Simulation summary

Q: What does PBEsol give for neutral antisite Cu on the Ag sublattice in IrAgCu6 [P4/mmm, no. 123] (32-atom cell)?
A: The N(E) within ~0.4 eV of E_F is 0.627 states/eV per atom.

Task: estimate the r2SCAN result for PdPtTe2 [P-3m1, no. 164] (1 + 1 superlattice).
Answer: N(E) within ~0.4 eV of E_F 0.494 states/eV per atom

Q: What does PBEsol give for TaVPt6 [Cmmm, no. 65]?
A: The N(E) within ~0.4 eV of E_F is 0.692 states/eV per atom, the spin polarisation in the vicinity of the Fermi level is 15.14 %, the G_H is 126.1 GPa, the aggregate Young's modulus Y (VRH) is 329.6 GPa, the maximum zone-centre phonon frequency ω_max of the modelled cell is 194.1 1/cm and the maximum local spin moment is 0.695 μB.

Task: estimate the PBEsol result for Ba replacing Y in YB6 [Pm-3m, no. 221] (1 in 4).
Answer: N(E) within ~0.4 eV of E_F 0.114 states/eV per atom

Q: What does r2SCAN give for La6In3PSe2 [C2/m, no. 12]?
A: The N(E) within ~0.4 eV of E_F is 0.619 states/eV per atom, the G_H is 25.72 GPa, the aggregate Young's modulus Y (VRH) is 66.75 GPa, the Voigt-Reuss-Hill Poisson ratio ν_VRH is 0.297, the v_L (polycrystal) is 3.862 km s⁻¹ and the polycrystalline transverse sound velocity is 2.073 km s⁻¹.

Q: What does r2SCAN give for TaWS2Se2 [R3m, no. 160] (remark: doubtful: the average over energy may be far from the value at the Fermi level itself, and can even change the other way)?
A: The N(E) within ~0.4 eV of E_F is 0.348 states/eV per atom.

Task: estimate the PBEsol result for a neutral Hf vacancy in HfTi5C3N3 [P4mm, no. 99] (48-atom cell).
Answer: N(E) within ~0.4 eV of E_F 0.286 states/eV per atom

Q: What does HSE12s give for N replacing O in LaSnO [P4/nmm, no. 129] (1 in 8) (remark: doubtful)?
A: The N(E) within ~0.4 eV of E_F is 0.258 states/eV per atom.

Task: estimate the SG4 result for L12 Ag3In.
Answer: N(E) within ~0.4 eV of E_F 0.293 states/eV per atom

Q: What does PBEsol give for a neutral N interstitial in Ta6NbN7 [Amm2, no. 38] (28-atom cell)?
A: The N(E) within ~0.4 eV of E_F is 0.163 states/eV per atom.

Q: What does r²SCAN+D3(BJ) give for Nb2Pt9Al [P4/mmm, no. 123]?
A: The N(E) within ~0.4 eV of E_F is 0.684 states/eV per atom.

Q: What does HSEsol give for neutral antisite Cu on the Rh sublattice in YRh3Cu2 [P6/mmm, no. 191] (36-atom cell)?
A: The N(E) within ~0.4 eV of E_F is 0.619 states/eV per atom.

Task: estimate the HISS result for a neutral Zr vacancy (16-fold site) in Zr4SiC2 [P21/m, no. 11] (28-atom cell).
Answer: N(E) within ~0.4 eV of E_F 0.377 states/eV per atom

Task: estimate the PBEsol result for TaNbRu4 [P-3m1, no. 164] (on the lattice of TaNbCo4).
Answer: N(E) within ~0.4 eV of E_F 0.737 states/eV per atom

Q: What does OFR2 give for N replacing C in ScB2C [Pmma, no. 51] (1 in 8)?
A: The N(E) within ~0.4 eV of E_F is 0.244 states/eV per atom.

Q: What does HISS give for CaMg2La [Immm]?
A: The N(E) within ~0.4 eV of E_F is 0.655 states/eV per atom.